BEEF-vdW gives tetragonal NiZr4 in I4/m, #87 an energy of formation of -0.13 eV per atom. HSE06 predicts that rhombohedral Cd3HgSe2Te2 in R3m, #160 has an energy of formation of -0.57 eV per atom.